DFT results

[r2SCAN+U] Co₆Fe₃Ge₃O₁₆ (R3m, no. 160): volume of the unit cell (hexagonal axes) = 878.6 Å³, number of atoms in the cell = 84
[r2SCAN meta-GGA] Y₂Nb₂Ge₂C (I4/mmm, no. 139): unit-cell volume = 272.4 Å³, number of formula units Z = 2
[r2SCAN+rVV10] NiIn2Te4 (P-3m1): unit-cell volume = 219.9 Å³, number of formula units Z = 1
[r2SCAN+rVV10] NaLiZnTe₂ (I4̄m2, no. 119): unit cell volume (Z = 2) = 261.3 Å³, volume per atom = 26.13 Å³